Calculated properties

Eu₂I₂Te in R3̄m / r²SCAN+rVV10 / principal EFG component Vzz at the Eu site: 0.51 ×10²¹ V/m² / EFG asymmetry parameter η at the Eu site: 0.00 / Eu quadrupolar coupling magnitude: 11.0 MHz / maximum europium nuclear quadrupole resonance (NQR) frequency: 3.31 MHz / principal EFG component Vzz at the Te site: -0.71 ×10²¹ V/m² / EFG asymmetry parameter η at the Te site: 0.00
GaSb₂Sc₆ in P6̄2m / r²SCAN / principal EFG component Vzz at the Ga site: -7.36 ×10²¹ V/m² / EFG asymmetry parameter η at the Ga site: 0.00 / Ga quadrupolar coupling magnitude: 30.4 MHz / maximum gallium nuclear quadrupole resonance (NQR) frequency: 15.2 MHz / principal EFG component Vzz at the Sb site: 1.40 ×10²¹ V/m² / EFG asymmetry parameter η at the Sb site: 0.00
C₂₂H₂₈N₂O₆ in P1̄ / r²SCAN+rVV10 / principal EFG component Vzz at the N site: 3.09 ×10²¹ V/m² / EFG asymmetry parameter η at the N site: 0.54 / N quadrupolar coupling magnitude: 1.53 MHz / maximum nitrogen nuclear quadrupole resonance (NQR) frequency: 1.35 MHz
SnTi₂W in P4/mmm / r²SCAN / principal EFG component Vzz at the Ti site: -1.06 ×10²¹ V/m² / EFG asymmetry parameter η at the Ti site: 0.00 / Ti quadrupolar coupling magnitude: 6.31 MHz / maximum titanium nuclear quadrupole resonance (NQR) frequency: 1.35 MHz / principal EFG component Vzz at the W site: 23.7 ×10²¹ V/m² / EFG asymmetry parameter η at the W site: 0.00
Li₆NaO₆Sb in R3̄m / r²SCAN / principal EFG component Vzz at the O site: 7.65 ×10²¹ V/m² / EFG asymmetry parameter η at the O site: 0.30 / O quadrupolar coupling magnitude: 4.74 MHz / maximum oxygen nuclear quadrupole resonance (NQR) frequency: 1.40 MHz
As₂Ni₈P in C2/m / r²SCAN / principal EFG component Vzz at the As site: 2.09 ×10²¹ V/m² / EFG asymmetry parameter η at the As site: 0.86 / As quadrupolar coupling magnitude: 15.7 MHz / maximum arsenic nuclear quadrupole resonance (NQR) frequency: 8.76 MHz / principal EFG component Vzz at the P site: 2.62 ×10²¹ V/m² / EFG asymmetry parameter η at the P site: 0.77
Ba2LaBiO6 in C2/m / r²SCAN / principal EFG component Vzz at the Ba site: -6.66 ×10²¹ V/m² / EFG asymmetry parameter η at the Ba site: 0.68 / Ba quadrupolar coupling magnitude: 38.0 MHz / maximum barium nuclear quadrupole resonance (NQR) frequency: 20.4 MHz / principal EFG component Vzz at the La site: -3.89 ×10²¹ V/m² / EFG asymmetry parameter η at the La site: 0.54
Cl₆InNa₃ in P3̄1c / r²SCAN+rVV10 / principal EFG component Vzz at the In site: -1.14 ×10²¹ V/m² / EFG asymmetry parameter η at the In site: 0.00 / In quadrupolar coupling magnitude: 21.3 MHz / maximum indium nuclear quadrupole resonance (NQR) frequency: 3.55 MHz / principal EFG component Vzz at the Cl site: 10.3 ×10²¹ V/m² / EFG asymmetry parameter η at the Cl site: 0.20
orthorhombic-I O₂Zr in Pbca / r²SCAN / principal EFG component Vzz at the Zr site: 5.10 ×10²¹ V/m² / EFG asymmetry parameter η at the Zr site: 0.30 / Zr quadrupolar coupling magnitude: 21.7 MHz / maximum zirconium nuclear quadrupole resonance (NQR) frequency: 6.40 MHz
In₅Mg₂Pd in Cmcm / r²SCAN / principal EFG component Vzz at the Mg site: 1.28 ×10²¹ V/m² / EFG asymmetry parameter η at the Mg site: 0.15 / Mg quadrupolar coupling magnitude: 6.15 MHz / maximum magnesium nuclear quadrupole resonance (NQR) frequency: 1.84 MHz / principal EFG component Vzz at the Pd site: 3.18 ×10²¹ V/m² / EFG asymmetry parameter η at the Pd site: 0.68
La₄PdRu in C2/c / r²SCAN / principal EFG component Vzz at the Ru site: 11.2 ×10²¹ V/m² / EFG asymmetry parameter η at the Ru site: 0.35 / Ru quadrupolar coupling magnitude: 124 MHz / maximum ruthenium nuclear quadrupole resonance (NQR) frequency: 36.4 MHz / principal EFG component Vzz at the Pd site: 12.3 ×10²¹ V/m² / EFG asymmetry parameter η at the Pd site: 0.42
GaNbO₄ in P2/c / r²SCAN / principal EFG component Vzz at the Ga site: 1.71 ×10²¹ V/m² / EFG asymmetry parameter η at the Ga site: 0.29 / Ga quadrupolar coupling magnitude: 7.05 MHz / maximum gallium nuclear quadrupole resonance (NQR) frequency: 3.58 MHz / principal EFG component Vzz at the Nb site: 9.63 ×10²¹ V/m² / EFG asymmetry parameter η at the Nb site: 0.09
Au₆CaZn in P4/mmm / r²SCAN / principal EFG component Vzz at the Ca site: 2.93 ×10²¹ V/m² / EFG asymmetry parameter η at the Ca site: 0.00 / Ca quadrupolar coupling magnitude: 2.89 MHz / maximum calcium nuclear quadrupole resonance (NQR) frequency: 0.619 MHz / principal EFG component Vzz at the Zn site: -3.73 ×10²¹ V/m² / EFG asymmetry parameter η at the Zn site: 0.00
MgSc₆Te₈ in Fm3̄m / r²SCAN+rVV10 / principal EFG component Vzz at the Mg site: 0.00 ×10²¹ V/m² / principal EFG component Vzz at the Sc site: -0.24 ×10²¹ V/m² / EFG asymmetry parameter η at the Sc site: 0.81 / Sc quadrupolar coupling magnitude: 1.29 MHz / maximum scandium nuclear quadrupole resonance (NQR) frequency: 0.256 MHz
PdPt₂Y₄ in R3̄m / r²SCAN / principal EFG component Vzz at the Pd site: 0.44 ×10²¹ V/m² / EFG asymmetry parameter η at the Pd site: 0.00 / Pd quadrupolar coupling magnitude: 6.99 MHz / maximum palladium nuclear quadrupole resonance (NQR) frequency: 2.10 MHz
CsTlTiO3 in Cmcm / r²SCAN / principal EFG component Vzz at the Cs site: -4.12 ×10²¹ V/m² / EFG asymmetry parameter η at the Cs site: 0.39 / Cs quadrupolar coupling magnitude: 0.342 MHz / maximum cesium nuclear quadrupole resonance (NQR) frequency: 0.072 MHz / principal EFG component Vzz at the Tl site: -10.2 ×10²¹ V/m² / EFG asymmetry parameter η at the Tl site: 0.82
AsSc₃ in Pnma / r²SCAN / principal EFG component Vzz at the As site: -5.02 ×10²¹ V/m² / EFG asymmetry parameter η at the As site: 0.14 / As quadrupolar coupling magnitude: 37.7 MHz / maximum arsenic nuclear quadrupole resonance (NQR) frequency: 18.9 MHz
AlY₃Zn₂ in P3̄m1 / r²SCAN / principal EFG component Vzz at the Al site: -0.08 ×10²¹ V/m² / EFG asymmetry parameter η at the Al site: 0.00 / Al quadrupolar coupling magnitude: 0.287 MHz / maximum aluminum nuclear quadrupole resonance (NQR) frequency: 0.086 MHz
ScPd2InGa2 in P-3m1 / r²SCAN / principal EFG component Vzz at the Sc site: -0.65 ×10²¹ V/m² / EFG asymmetry parameter η at the Sc site: 0.00 / Sc quadrupolar coupling magnitude: 3.48 MHz / maximum scandium nuclear quadrupole resonance (NQR) frequency: 0.746 MHz / principal EFG component Vzz at the Pd site: 6.24 ×10²¹ V/m² / EFG asymmetry parameter η at the Pd site: 0.00
Cu₂Ni₇Y₃ in R3̄m / r²SCAN / principal EFG component Vzz at the Cu site: -4.39 ×10²¹ V/m² / EFG asymmetry parameter η at the Cu site: 0.00 / Cu quadrupolar coupling magnitude: 23.4 MHz / maximum copper nuclear quadrupole resonance (NQR) frequency: 11.7 MHz
HfFeNi4 in F-43m / r²SCAN / principal EFG component Vzz at the Hf site: 0.00 ×10²¹ V/m² / principal EFG component Vzz at the Fe site: 0.00 ×10²¹ V/m² / principal EFG component Vzz at the Ni site: -2.73 ×10²¹ V/m² / EFG asymmetry parameter η at the Ni site: 0.00 / Ni quadrupolar coupling magnitude: 10.7 MHz / maximum nickel nuclear quadrupole resonance (NQR) frequency: 5.35 MHz
Gd4Si3S12 in R3c / r²SCAN / principal EFG component Vzz at the Si site: 1.99 ×10²¹ V/m² / EFG asymmetry parameter η at the Si site: 0.80
InK₃Na₂O₄ in P2₁/c / r²SCAN / principal EFG component Vzz at the In site: 3.76 ×10²¹ V/m² / EFG asymmetry parameter η at the In site: 0.97 / In quadrupolar coupling magnitude: 70.1 MHz / maximum indium nuclear quadrupole resonance (NQR) frequency: 10.7 MHz
PdPt10In6 in C2/m / r²SCAN / principal EFG component Vzz at the Pd site: 9.77 ×10²¹ V/m² / Pd quadrupolar coupling magnitude: 156 MHz / maximum palladium nuclear quadrupole resonance (NQR) frequency: 46.6 MHz
Al₂S₆SiSr in C2/c / r²SCAN+rVV10 / principal EFG component Vzz at the Sr site: -5.47 ×10²¹ V/m² / EFG asymmetry parameter η at the Sr site: 0.12 / Sr quadrupolar coupling magnitude: 40.3 MHz / maximum strontium nuclear quadrupole resonance (NQR) frequency: 6.71 MHz / principal EFG component Vzz at the Al site: -1.71 ×10²¹ V/m² / EFG asymmetry parameter η at the Al site: 0.19
Ca2MgTcO6 in P21/c / r²SCAN / principal EFG component Vzz at the Ca site: -2.11 ×10²¹ V/m² / EFG asymmetry parameter η at the Ca site: 0.04 / Ca quadrupolar coupling magnitude: 2.09 MHz / maximum calcium nuclear quadrupole resonance (NQR) frequency: 0.447 MHz / principal EFG component Vzz at the Mg site: 0.83 ×10²¹ V/m² / EFG asymmetry parameter η at the Mg site: 0.28
CsLi2(NH2)3 in Cmcm / r²SCAN+rVV10 / principal EFG component Vzz at the Cs site: -1.40 ×10²¹ V/m² / EFG asymmetry parameter η at the Cs site: 0.28 / Cs quadrupolar coupling magnitude: 0.116 MHz / maximum cesium nuclear quadrupole resonance (NQR) frequency: 0.025 MHz / principal EFG component Vzz at the Li site: 0.21 ×10²¹ V/m² / EFG asymmetry parameter η at the Li site: 0.44
C₁₅H₇FO₂ in P1̄ / r²SCAN+rVV10 / principal EFG component Vzz at the F site: 27.8 ×10²¹ V/m² / EFG asymmetry parameter η at the F site: 0.16
C₂GaHf₄P in P6̄m2 / r²SCAN / principal EFG component Vzz at the P site: 0.00 ×10²¹ V/m²
Ag₄Bi₃InS₈ in R3̄m / r²SCAN / principal EFG component Vzz at the Bi site: 3.83 ×10²¹ V/m² / EFG asymmetry parameter η at the Bi site: 0.16 / Bi quadrupolar coupling magnitude: 39.1 MHz / maximum bismuth nuclear quadrupole resonance (NQR) frequency: 6.50 MHz / principal EFG component Vzz at the In site: 0.79 ×10²¹ V/m² / EFG asymmetry parameter η at the In site: 0.37
Ag5Au12Ga2 in C2/m / r²SCAN / principal EFG component Vzz at the Ga site: -4.04 ×10²¹ V/m² / EFG asymmetry parameter η at the Ga site: 0.50 / Ga quadrupolar coupling magnitude: 16.7 MHz / maximum gallium nuclear quadrupole resonance (NQR) frequency: 8.70 MHz
BiIrO₆Sn in P3̄1c / r²SCAN / principal EFG component Vzz at the O site: -8.03 ×10²¹ V/m² / EFG asymmetry parameter η at the O site: 0.57 / O quadrupolar coupling magnitude: 4.97 MHz / maximum oxygen nuclear quadrupole resonance (NQR) frequency: 1.41 MHz